Calculated properties

| crystal | space group | system | theory | remark | result |
|---|---|---|---|---|---|
| KAgO | I4/mmm, no. 139 | Ni-for-Ag substitution (Ni(Ag)) | r2SCAN with HSE06 band edges | - | ZPL energy for electron capture by the +1 charge state 1.88 eV; Franck–Condon shift for electron capture at charge +1 0.41 eV; mean phonon energy Eph for capture of an electron by the +1 charge state 50 meV; Huang–Rhys factor (lower bound) for electron capture in the +1 charge state 8.1; classical NMP barrier (e⁻ capture, initial charge state +1) 1.33 eV; vertical emission energy for radiative electron capture by the +1 state 1.48 eV |
| AgCuGa2Se4 | I-4, no. 82 | Ni-for-Cu substitution (Ni(Cu)) | r2SCAN with HSE06 band edges | - | ZPL energy for electron capture by the +1 charge state 0.70 eV; Franck–Condon shift for electron capture at charge +1 0.14 eV; mean phonon energy Eph for capture of an electron by the +1 charge state 20 meV; Huang–Rhys factor (lower bound) for electron capture in the +1 charge state 7.1; classical NMP barrier (e⁻ capture, initial charge state +1) 0.53 eV; vertical emission energy for radiative electron capture by the +1 state 0.55 eV |
| ZnSc2O4 | Fd-3m, no. 227 | Dy-for-Sc substitution (Dy(Sc)) | r2SCAN with HSE06 band edges | - | ZPL energy for electron capture by the +1 charge state 4.64 eV; Franck–Condon shift for electron capture at charge +1 0.79 eV; mean phonon energy Eph for capture of an electron by the +1 charge state 56 meV; Huang–Rhys factor (lower bound) for electron capture in the +1 charge state 14.2; classical NMP barrier (e⁻ capture, initial charge state +1) 4.69 eV; vertical emission energy for radiative electron capture by the +1 state 3.85 eV |
| Y3CuO6 | P-1, no. 2 | N-for-O substitution (N(O)), 2i Wyckoff site with reduced coordinates (0.15, 0.29, 0.39) | r2SCAN with HSE06 band edges | - | E_ZPL (hole capture, initial charge -1) 2.01 eV; lattice relaxation energy for hole capture by the -1 charge state 0.65 eV; average vibrational quantum for hole capture by a center of charge -1 42 meV; lower bound to the Huang-Rhys S factor for hole capture at a centre in charge state -1 15.4; classical NMP hole-capture barrier (initial charge state -1) 0.72 eV; PL peak position for radiative hole capture by the -1 charge state 1.37 eV |
| Fr2ZrW3O12 | C2, no. 5 | Al-for-Zr substitution (Al(Zr)) | r2SCAN with HSE06 band edges | further charges may be stable | ZPL energy for electron capture by the 0 charge state 3.35 eV |
| CuMgInTe3 | Cm, no. 8 | H interstitial defect (H(i)) | r2SCAN+rVV10 with HSE06 band edges | - | E_ZPL (hole capture, initial charge 0) 0.84 eV; lattice relaxation energy for hole capture by the 0 charge state 0.89 eV |
| LiGeBO4 | I-4, no. 82 | Sb-for-Ge substitution (Sb(Ge)) | r2SCAN with HSE06 band edges | further charges may be stable | E_ZPL (hole capture, initial charge -1) 3.91 eV; lattice relaxation energy for hole capture by the -1 charge state 1.62 eV; average vibrational quantum for hole capture by a center of charge -1 60 meV; lower bound to the Huang-Rhys S factor for hole capture at a centre in charge state -1 26.8; classical NMP hole-capture barrier (initial charge state -1) 0.81 eV; PL peak position for radiative hole capture by the -1 charge state 2.29 eV |
| anatase TiO2 | I41/amd | Mo on Ti's site | DD-RSH-CAM | further charges may be stable | E_ZPL (hole capture, initial charge +1) 3.04 eV; lattice relaxation energy for hole capture by the +1 charge state 1.03 eV; average vibrational quantum for hole capture by a center of charge +1 88 meV; lower bound to the Huang-Rhys S factor for hole capture at a centre in charge state +1 11.7; classical NMP hole-capture barrier (initial charge state +1) 0.98 eV; PL peak position for radiative hole capture by the +1 charge state 2.01 eV |
| SrZnPF | P4/nmm | P on F's site | r2SCAN with HSE06 band edges | - | E_ZPL (hole capture, initial charge +1) 0.93 eV; lattice relaxation energy for hole capture by the +1 charge state 0.68 eV; average vibrational quantum for hole capture by a center of charge +1 26 meV; lower bound to the Huang-Rhys S factor for hole capture at a centre in charge state +1 25.8; classical NMP hole-capture barrier (initial charge state +1) 0.02 eV |
| α-GeTe | R3m | interstitial H | r2SCAN+rVV10 with HSE06 band edges | - | ZPL energy for electron capture by the 0 charge state 0.49 eV; Franck–Condon shift for electron capture at charge 0 0.18 eV; mean phonon energy Eph for capture of an electron by the 0 charge state 49 meV; classical NMP barrier (e⁻ capture, initial charge state 0) 0.14 eV; vertical emission energy for radiative electron capture by the 0 state 0.31 eV; luminescence band width at 300 K for capture of an electron by the defect with charge 0 0.25 eV |
| CuSbS3 | R-3 | W on Sb's site | r2SCAN+rVV10 with HSE06 band edges | - | E_ZPL (hole capture, initial charge 0) 0.63 eV; lattice relaxation energy for hole capture by the 0 charge state 0.08 eV; PL peak position for radiative hole capture by the 0 charge state 0.55 eV; emission bandwidth at 300 K for hole capture by a center of charge 0 0.15 eV |
| 2H-MoS2 | P63/mmc | Na on Mo's site | hybrid DFT (HSE06) | - | E_ZPL (hole capture, initial charge -2) 0.97 eV; lattice relaxation energy for hole capture by the -2 charge state 0.04 eV; PL peak position for radiative hole capture by the -2 charge state 0.94 eV; emission bandwidth at 300 K for hole capture by a center of charge -2 0.10 eV |